{"formula": "PtNbHfS6", "sg": "P3m1", "xc": "r2SCAN+rVV10", "lowest optical-branch frequency at the BZ center (negative for an imaginary mode) [cm⁻¹]": 23.06}
{"formula": "ordered Mg0.5Cd0.5S", "sg": "R3m", "case": "+1% uniaxial strain along [0001]", "xc": "DFT (r2SCAN)", "lowest optical-branch frequency at the BZ center (negative for an imaginary mode) [cm⁻¹]": 60.78, "direction-averaged lattice contribution to the thermal conductivity at 300 K [W/(m·K)]": 13.24, "in-plane (⊥ c) lattice thermal conductivity at 300 K [W/(m·K)]": 14.97, "c-axis κ_lat at 300 K [W/(m·K)]": 9.790, "directionally averaged lattice thermal conductivity at 300 K without isotope scattering [W/(m·K)]": 13.79}
{"formula": "CuGeAs2", "sg": "I-42d", "xc": "PET-OMAD-S (machine-learned potential)", "lowest optical-branch frequency at the BZ center (negative for an imaginary mode) [cm⁻¹]": 61.83}
{"formula": "ZnBe3S3Te", "sg": "R3m", "xc": "DFT (r2SCAN)", "lowest optical-branch frequency at the BZ center (negative for an imaginary mode) [cm⁻¹]": 113.0}
{"formula": "Cu2Eu2SiGe", "sg": "P-6m2", "case": "on the lattice of Ca2Cu2SiGe", "xc": "HISS", "remark": "doubtful: it relaxed to a cell whose proportions differ from the given one's by over 8%", "lowest optical-branch frequency at the BZ center (negative for an imaginary mode) [cm⁻¹]": 78.14}
{"formula": "L12 TaCo3", "sg": "Pm-3m", "xc": "hybrid DFT (HSE06)", "lowest optical-branch frequency at the BZ center (negative for an imaginary mode) [cm⁻¹]": 179.1}
{"formula": "CuNiWTa", "sg": "Pmmm", "xc": "PET-OMat-S (machine-learned potential)", "lowest optical-branch frequency at the BZ center (negative for an imaginary mode) [cm⁻¹]": 78.75}
{"formula": "NaKCs2OI2", "sg": "Immm", "xc": "DFT (r2SCAN)", "lowest optical-branch frequency at the BZ center (negative for an imaginary mode) [cm⁻¹]": 24.23, "average high-frequency dielectric constant": 2.977, "long-wavelength index of refraction (isotropic average)": 1.725}
{"formula": "PdRb2H6", "sg": "Fm-3m", "xc": "DFT-PBEsol", "lowest optical-branch frequency at the BZ center (negative for an imaginary mode) [cm⁻¹]": 75.41, "average high-frequency dielectric constant": 2.852, "long-wavelength index of refraction (isotropic average)": 1.689, "signed birefringence (nε − nω)": 0.000}
{"formula": "AcSCl", "sg": "F-43m", "case": "-0.5% biaxial strain in the (111) plane", "xc": "HSE12", "lowest optical-branch frequency at the BZ center (negative for an imaginary mode) [cm⁻¹]": 152.7}
{"formula": "Mg3RbKGeP4", "sg": "P2", "case": "-1.2% uniaxial strain along [001]", "xc": "DFT (r2SCAN)", "lowest optical-branch frequency at the BZ center (negative for an imaginary mode) [cm⁻¹]": 56.63}
{"formula": "B2 NiMn", "sg": "Pm-3m", "case": "+3% uniaxial strain along [001]", "xc": "MEAM (force field)", "lowest optical-branch frequency at the BZ center (negative for an imaginary mode) [cm⁻¹]": 306.4}
{"formula": "In2Ni4Co2BC", "sg": "I4/mmm", "case": "on the lattice of Ir2Ni4In2BC", "xc": "DFT (r2SCAN)", "lowest optical-branch frequency at the BZ center (negative for an imaginary mode) [cm⁻¹]": 78.59}
{"formula": "Mg2Ti3", "sg": "R-3m", "case": "-1.6% biaxial strain in the (0001) plane", "xc": "DFT-PBEsol", "lowest optical-branch frequency at the BZ center (negative for an imaginary mode) [cm⁻¹]": 153.8}
{"formula": "ZnLaGe", "sg": "P4/nmm", "xc": "PET-OMAD-S (machine-learned potential)", "lowest optical-branch frequency at the BZ center (negative for an imaginary mode) [cm⁻¹]": 60.60}
{"formula": "VNbO5", "sg": "Pmn21", "xc": "DFT-PBEsol", "lowest optical-branch frequency at the BZ center (negative for an imaginary mode) [cm⁻¹]": 37.69, "average high-frequency dielectric constant": 5.657, "long-wavelength index of refraction (isotropic average)": 2.378}
{"formula": "MoCo", "sg": "P4/mmm", "xc": "DFT (LDA)", "lowest optical-branch frequency at the BZ center (negative for an imaginary mode) [cm⁻¹]": 184.0}
{"formula": "K2TaBr6", "sg": "Fm-3m", "xc": "PET-MAD-S 1.6 (machine-learned potential)", "lowest optical-branch frequency at the BZ center (negative for an imaginary mode) [cm⁻¹]": -26.39}
{"formula": "In2GaAlAs3P", "sg": "Cm", "case": "+1% biaxial strain in the (001) plane", "xc": "hybrid DFT (HSE06)", "lowest optical-branch frequency at the BZ center (negative for an imaginary mode) [cm⁻¹]": 56.61}
{"formula": "Al2BaTe2Se2", "sg": "Pnc2", "xc": "DFT-PBEsol", "lowest optical-branch frequency at the BZ center (negative for an imaginary mode) [cm⁻¹]": 28.28, "average high-frequency dielectric constant": 6.367, "long-wavelength index of refraction (isotropic average)": 2.523}
{"formula": "VSe (vanadium(II) selenide)", "sg": "P63/mmc", "case": "-0.8% biaxial strain in the (0001) plane", "xc": "MACE-MPA-0 (machine-learned potential)", "remark": "not the ground state", "lowest optical-branch frequency at the BZ center (negative for an imaginary mode) [cm⁻¹]": 160.3}
{"formula": "ordered Sn0.5Ge1.5Pb3", "sg": "I-4m2", "xc": "DFT-PBEsol", "lowest optical-branch frequency at the BZ center (negative for an imaginary mode) [cm⁻¹]": 11.13}
{"formula": "VTaTi2Ge2", "sg": "P-4m2", "xc": "hybrid DFT (HSE06)", "lowest optical-branch frequency at the BZ center (negative for an imaginary mode) [cm⁻¹]": 114.0}
{"formula": "SnSeO5", "sg": "C2/c", "xc": "PET-OMat-S (machine-learned potential)", "lowest optical-branch frequency at the BZ center (negative for an imaginary mode) [cm⁻¹]": 34.63}